Calculated properties

formula, space group, case, measured, method, remark, result
SnBi2 intermetallic, "C2/m, #12", -, -, r2SCAN+rVV10, -, resistivity times mean free path along worst axis 11.1 ×10⁻¹⁶ Ω m²
yttrium rhodium phosphide (YRh4P3), "P4/mmm, #123", -, -, r²SCAN, -, density 8.283 g/cm³; mean distance to the nearest neighbour 2.421 Å; lattice constant a 3.950 Å; lattice constant c 7.626 Å; mean distance from the Y site to its 16 nearest neighbours 3.064 Å
cesium ytterbium aluminum telluride (CsYbAlTe3), "Cmcm, #63", -, -, r2SCAN+rVV10, -, field gradient Vzz (Cs) 3.11 ×10²¹ V/m²; field gradient's asymmetry (Cs) 0.37; quadrupole coupling size (Cs) 0.258 MHz; highest NQR line (Cs) 0.055 MHz; field gradient Vzz (Al) -2.02 ×10²¹ V/m²; field gradient's asymmetry (Al) 0.75
As2 Cs2 S6 U1, "C2/m, #12", -, -, r2SCAN+rVV10, -, distance to the next valence band 0.23 eV
non-crystalline 14.7Na2O–16.2K2O–18.4BaO–50.7P2O5 (mol%), -, -, -, r2SCAN+rVV10, a learned potential made the glass; this method failed its lab check; its conductivities tend to be low, Allen-Feldman thermal conductivity (100 K) 0.292 W/(m K); Allen-Feldman thermal conductivity (150 K) 0.340 W/(m K); Allen-Feldman thermal conductivity (200 K) 0.369 W/(m K); Allen-Feldman thermal conductivity (250 K) 0.391 W/(m K); Allen-Feldman thermal conductivity (400 K) 0.433 W/(m K); Allen-Feldman thermal conductivity (500 K) 0.449 W/(m K)
Al5As3S3, Pmm2, "Pr on Al's site, site 2g at 0 0.35 0.03, in the growth that favours it most", -, r2SCAN with HSE06 band edges, -, formation energy with Fermi level in mid gap 1.47 eV
Cd(C4H3N2Cl)2(SCN)2, "P-1, #2", holes, -, HSE06 + spin-orbit coupling, "The holes are so heavy that they may hop rather than move in bands, which the calculation assumes", Seebeck coefficient at 300 K (doping 1e+18 per cm³) 733 μV/K; Seebeck coefficient at 300 K (doping 1e+19 per cm³) 535 μV/K; Seebeck coefficient at 300 K (doping 1e+20 per cm³) 335 μV/K; Seebeck coefficient at 300 K (doping 1e+21 per cm³) 126 μV/K
Br2 Cl1 I1, "C2/m, #12", -1.5% biaxial strain in the (001) plane, -, HSE06+D3, -, lowest optical phonon at the zone centre (negative if imaginary) -74.74 cm⁻¹
PtAg2Ga8 intermetallic, "C2/m, #12", -, -, r²SCAN, -, unscreened plasma energy of free electrons 5.31 eV; least unscreened plasma energy over polarisations 4.59 eV; lowest plasmon 13.98 eV; plasmonic quality −ε1/ε2 at 633 nm 0.39; sunlight absorbed by an opaque piece 28 %; daylight through a 10 nm film 12 %
Co2TeO3, C2/c, -, -, r2SCAN+U, -, elastic constant (C44) 5.2 GPa; elastic constant (C55) 33.2 GPa; elastic constant (C66) 53.3 GPa; elastic constant (C15) -10.4 GPa; elastic constant (C25) -10.5 GPa; elastic constant (C35) -24.5 GPa
NaTlNiF6, P-31c, -, -, r2SCAN+U, -, site moments (Ni) 1.75 μB; site moments (F) 0.03 μB
non-crystalline 71.6In2O3–11.9Al2O3–16.5MgO (mol%), -, -, -, r2SCAN+rVV10, a learned potential made the glass, Cahill-Pohl minimum thermal conductivity at 300 K 0.93 W/(m K); Cahill-Pohl minimum thermal conductivity at high temperature 1.0 W/(m K); longitudinal speed of sound 5.13 km/s; transverse speed of sound 2.59 km/s
ordered ZnTe0.5S0.5, "P-4m2, #115", at 300 K, -, r²SCAN, -, lattice thermal conductivity 13 W/(m K); isotopically pure lattice thermal conductivity 13 W/(m K); lattice thermal conductivity in 100 nm grains 5.2 W/(m K); lattice thermal diffusivity 7.8 mm²/s; isochoric heat capacity 1.63 MJ/(m³ K); heat capacity weighted anharmonic linewidth percent of frequency 2.1
Ag2 Mn1 Se4 Si1, "Pmn2_1, #31", -, -, r2SCAN+rVV10, -, "rms displacement at 298 K (Si, a) 0.116 Å; rms displacement at 298 K (Si, b) 0.122 Å; rms displacement at 298 K (Si, c) 0.117 Å; rms displacement at 298 K (Se, a) 0.150 Å; rms displacement at 298 K (Se, b) 0.141 Å; rms displacement at 298 K (Se, c) 0.138 Å"
TiFePt3, C2/c, -, -, r²SCAN, -, site moments (Ti) -0.25 μB; site moments (Fe) 3.23 μB
scandium zirconium gallium carbide (Sc2ZrGaC), "P4/mmm, #123", -, -, WC, -, density of states within about 0.4 eV of the Fermi level 0.405 states/eV per atom
ZrCl3 (zirconium trichloride), "C2/m, #12", -, ZrCl3 (phase not stated): formation enthalpy = -170.7 kcal/mol (298 K), r2SCAN+rVV10, -, energy of formation -2.1 eV per atom
zirconium iron nitride (Zr3FeN), "Cmcm, #63", -, -, "r2SCAN, harmonic", -, top of the phonon spectrum by r2SCAN 501 cm⁻¹; lowest phonon among the waves that double the cell (negative if imaginary) by r2SCAN 50 cm⁻¹; ratio of the lowest phonon gap's upper edge to its lower (1 if there is no gap) by r2SCAN 1.49; harmonic heat capacity per volume at 298 K by r2SCAN 2.252 MJ/(m³·K)
Li3NbO4 (lithium orthoniobate), "I4/mmm, #139", -, -, HSE06, -, calculated band gap 2.7 eV
RhPt4Al5 intermetallic, "P4/m, #83", "(110) face, 4.8 Å film", -, PBEsol, -, surface energy 1.9 J/m²
Y2Au6Al3 intermetallic, "R-3c, #167", -, -, r²SCAN, -, mean Bader basin volume (Y) 15.9 Å³; mean Bader basin volume (Au) 26.0 Å³; mean Bader basin volume (Al) 7.7 Å³
Y2O3, Ia-3, "N migration by the interstitial mechanism, bixbyite, charge -3", -, HSE06, "In r2SCAN a form with the displaced host atom further from the guest, or the host further rearranged, lies up to 0.3 eV below the lowest compact form", migration barrier (in all three dimensions) 2.13 eV
CsRbCa2Bi2 intermetallic, "P4mm, #99", -, -, PBEsol, doubtful, hole mass (harmonic mean over directions) 2.463 m_e
calcium zinc oxide (Ca2Zn3O5), "R-3m, #166", -, -, HSE06, -, calculated smallest direct gap 3.862 eV